Computed values

Q: What does DFT-HSE06 give for HfSn2SiO8 (Pmmm)?
A: The unit cell volume (24 atoms) is 266.7 Å³.

Q: What does r²SCAN+rVV10 give for PaGaNaCl6 (P-31c, trigonal)?
A: The unit cell volume is 527.6 Å³ and the number of atoms in the cell is 18.

Task: estimate the DFT-PBEsol result for VMo2N (P63/mmc, hexagonal).
Answer: unit cell volume 101.1 Å³ and number of atoms in the cell 8

Q: What does DFT-r2SCAN give for Fe3Li2TeO8 (P63mc, hexagonal) (remark: doubtful: the cell isn't fully relaxed)?
A: The unit cell volume is 294.1 Å³ and the number of atoms in the cell is 28.

Q: What does DFT-PBE give for ZrCu (P4/nmm)?
A: The unit cell volume (4 atoms) is 70.04 Å³ and the volume per atom is 17.51 Å³.

Task: estimate the OFR2 result for TiAg2Cs2Te4 (C222, orthorhombic).
Answer: unit cell volume (18 atoms) 624.2 Å³ and volume per atom 34.68 Å³

Task: estimate the PET-OMAD-S (machine-learned potential) result for Ga5P2As2Sb (R3m, rhombohedral).
Answer: unit cell volume (hexagonal axes, 30 atoms) 680.5 Å³

Q: What does DFT-PBEsol give for GaB3As4 (P-43m, cubic)?
A: The unit cell volume (Z = 1) is 126.4 Å³.

Task: estimate the DFT-r2SCAN result for ZrHfO4 (C2/m).
Answer: unit cell volume 340.4 Å³ and number of formula units Z 4

Task: estimate the PET-MAD-S 1.6 (machine-learned potential) result for Pb2Zr2N3Cl3 (Pmm2) (remark: doubtful: it relaxed to a cell whose proportions differ from the given one's by over 8%).
Answer: unit cell volume 202.9 Å³ and number of formula units Z 1

Q: What does DFT-r2SCAN give for ThWO4(TeO3) (P21/c)?
A: The unit cell volume is 543.6 Å³ and the number of formula units Z is 4.

Q: What does r²SCAN+rVV10 give for In2Cd29Se24S8 (P-42m, tetragonal)?
A: The unit cell volume (63 atoms) is 1739 Å³.